Simulation summary

CuI-based alloy (CuBr fraction: 20%, dopant: S, doping level: 10^16.5/cm³, growth temp.: 350 °C, anion share: 0.74)
functional: HSE (33% exact exchange) with PBEsol spin-orbit shift
acceptor depth: 0.400 eV

BiInSe2Te [R3m], sheet, 3 layers
functional: r²SCAN+D4
remark: doubtful
surface electron affinity (EA): 5.08 eV